compound  space group  functional  result
MnP-type platinum monogermanide  -  MS2  volume of the conventional unit cell (Z = 4) 127.9 Å³; volume per atom 15.99 Å³
PbGe2Si5  No. 25  HSE06  volume of the conventional unit cell 182.3 Å³; number of formula units Z 1; volume per atom 22.79 Å³
intermetallic Ag4CuAl3  No. 10  PBEsol  volume of the conventional unit cell (8 atoms) 123.6 Å³
rubidium beryllium fluoride Rb3Be2F8  No. 166  r2SCAN  volume of the conventional unit cell (hexagonal axes) 612.7 Å³; number of formula units Z 3
Mo3Ti3C2N4  No. 164  PET-MAD-S 1.6 (machine-learned potential)  volume of the conventional unit cell (12 atoms) 122.4 Å³
Tl2AtBr  R-3m  r2SCAN+rVV10  volume of the conventional unit cell (hexagonal axes, Z = 3) 476.0 Å³; volume per atom 39.67 Å³
SrGeO3  Pm-3m  SevenNet-l3i5 (machine-learned potential)  volume of the conventional unit cell 57.45 Å³; number of atoms in the cell 5
SrCu2O3  Cmmm  r2SCAN  volume of the conventional unit cell 158.3 Å³; number of formula units Z 2
rocksalt niobium monocarbide  No. 225  r2SCAN  volume of the conventional unit cell (8 atoms) 89.98 Å³; volume per atom 11.25 Å³
intermetallic Ag2AuIn4  No. 12  vdW-DF3-opt1  volume of the conventional unit cell 319.8 Å³; number of formula units Z 2; volume per atom 22.84 Å³
rubidium mercury fluoride RbHgF3  No. 62  HSE06  volume of the conventional unit cell 374.6 Å³; number of formula units Z 4; volume per atom 18.73 Å³
Y7SbAs5  No. 63  r2SCAN+rVV10  volume of the conventional unit cell 1347 Å³; number of atoms in the cell 52; volume per atom 25.91 Å³
titanium vanadium carbide TiVC2  No. 187  PET-OMAD-S (machine-learned potential)  volume of the conventional unit cell (4 atoms) 44.35 Å³
GeTe2Se2S6O18F6  No. 2  HSE06+D3  volume of the conventional unit cell 582.0 Å³; number of atoms in the cell 35
InCuSeS  No. 24  r2SCAN  volume of the conventional unit cell 365.3 Å³; number of atoms in the cell 16
Cs3Sb2I6Cl3  No. 164  r2SCAN+rVV10  volume of the conventional unit cell 565.7 Å³; number of atoms in the cell 14
SnHfGe2O8  No. 10  PBE  volume of the conventional unit cell (12 atoms) 135.2 Å³; volume per atom 11.26 Å³
cesium chromium chloride Cs3Cr2Cl9  No. 194  r2SCAN+U+rVV10  volume of the conventional unit cell 786.0 Å³; number of atoms in the cell 28
strontium phosphide Sr3P4  No. 43  PBEsol  volume of the conventional unit cell (Z = 8) 1409 Å³; volume per atom 25.16 Å³
Sn3S5Se  No. 156  SevenNet-l3i5+D3(BJ) (machine-learned potential)  volume of the conventional unit cell (Z = 1) 208.6 Å³; volume per atom 23.17 Å³
indium aluminum chloride InAlCl6  No. 5  PET-MAD-S 1.6+D3(BJ) (machine-learned potential)  volume of the conventional unit cell 388.3 Å³; number of formula units Z 2
WSb2Se5  No. 143  r2SCAN+rVV10  volume of the conventional unit cell (Z = 4) 840.0 Å³
GaIn6PAs6  No. 44  SevenNet-0+D3(BJ) (machine-learned potential)  volume of the conventional unit cell 759.2 Å³; number of formula units Z 2
MgNi5Al2  I4/mmm  PET-OMat-S (machine-learned potential)  volume of the conventional unit cell (Z = 2) 192.5 Å³
cesium potassium tin bromide CsK2Sn2Br7  No. 44  r2SCAN+rVV10  volume of the conventional unit cell (Z = 2) 889.7 Å³
zincblende gallium nitride  -  HSE06  volume of the conventional unit cell 90.96 Å³; number of formula units Z 4; volume per atom 11.37 Å³
strontium gallium phosphide Sr3GaP3  No. 64  r2SCAN+rVV10  volume of the conventional unit cell 1481 Å³; number of formula units Z 8; volume per atom 26.44 Å³
BiCsSTe  No. 160  PET-OMat-S (machine-learned potential)  volume of the conventional unit cell (hexagonal axes) 437.6 Å³; number of formula units Z 3
iridium palladium nickel silicide IrPd2NiSi4  No. 6  SevenNet-l3i5 (machine-learned potential)  volume of the conventional unit cell 228.5 Å³; number of formula units Z 2; volume per atom 14.28 Å³
cesium lanthanum telluride CsLaTe4  No. 125  r2SCAN+rVV10  volume of the conventional unit cell (12 atoms) 469.7 Å³
intermetallic RuCuGa2  No. 225  SCAN  volume of the conventional unit cell (16 atoms) 210.5 Å³
TaSe2 (tantalum diselenide)  No. 166  rVV10  volume of the conventional unit cell (hexagonal axes) 413.4 Å³; number of formula units Z 6